Computed values

According to r2SCAN+rVV10, CdSb4Se7 (P-3m1) has an energy above hull of 20 meV/atom, a cohesive energy of 2.96 eV/atom, a density of 6.03 g/cm³ and a formation energy with spin-orbit coupling of -0.334 eV/atom. According to r2SCAN, Zn2ZrHf3 (P4/mmm) has a bulk modulus of 114 GPa. At the r2SCAN+rVV10 level, C13H16O2 (P21) shows a nearest neighbours (C–H) of 1.09 Å, a nearest neighbours (C–O) of 1.23 Å and a nearest neighbours (C–C) of 1.34 Å. According to r2SCAN+rVV10 with HSE06 band edges, trigonal Ge2As2Te5(0001)/orthorhombic BaCu2Se2(100), lattice match 2 has a valence offset (film less substrate) of 0.232 eV and a conduction offset (film less substrate) of -1.01 eV. At the HSE06 level, Ga on Hf's site in HfZrO4 (Pc) (an ordered alloy) (remark: some electrons of Ga_Hf(-3) may be the host's own; the host may rearrange around Ga_Hf(-3); shallow levels aren't counted) shows a lowest stable charge of -3 e. At the r2SCAN+D3(BJ) level, Ta2CSe2 (R-3m) shows a lowest optical phonon at the zone centre (negative if imaginary) of 101.7 cm⁻¹. According to r2SCAN+rVV10, VTe2 (R3m) has a largest spin moment within a sphere of 1.23 μB. At the optB88-vdW level, Al2B3P4Sb (R3m) (remark: doubtful: it includes the strain energy of another functional's geometry) shows a formation energy of -0.18 eV/atom.